Simulation summary

| compound | space group | method | volume-specific absorption cross-section σ_abs/V of a small sphere in H₂O (400–700 nm) [μm²/μm³] | volume-specific absorption cross-section σ_abs/V of a small sphere in H₂O (700–1350 nm) [μm²/μm³] |
|---|---|---|---|---|
| Au4SnSb | C2/m | r2SCAN meta-GGA | 11 | 2.0 |
| Y8S7 | Fm-3m | r2SCAN meta-GGA | 51 | 5.2 |
| ZrPd5Al4 | P4/mmm | r2SCAN meta-GGA | 31 | 3.8 |
| CaAg5Ga7 | Imm2 | r2SCAN meta-GGA | 11 | 2.6 |
| YRhPtSi2 | P4/nmm | r2SCAN meta-GGA | 18 | 6.7 |
| CaLaS2 | P4/mmm | r2SCAN meta-GGA | 13 | 37 |
| CaCu | P6_3/mmc | r2SCAN+rVV10 | 46 | 5.8 |
| YBC | C2/m | r2SCAN meta-GGA | 22 | 11 |
| Ba4Rh3NbO12 | R-3m | r2SCAN meta-GGA | 1.7 | 5.6 |
| Ta2NbRh | Ama2 | r2SCAN meta-GGA | 9.2 | 2.8 |
| ScMnCu4 | F-43m | r2SCAN meta-GGA | 19 | 6.9 |
| Sc3Ru2Cu | P4/mmm | r2SCAN meta-GGA | 17 | 6.8 |
| Pt3Zn8 | C2/m | r2SCAN meta-GGA | 16 | 4.5 |
| PmTbIn2Te4 | P2/m | r2SCAN+rVV10 | 4.5 | 0.40 |
| Ti3IrN | Cmcm | r2SCAN meta-GGA | 12 | 4.3 |
| ZnSn2 | Fm-3m | r2SCAN meta-GGA | 16 | 0.96 |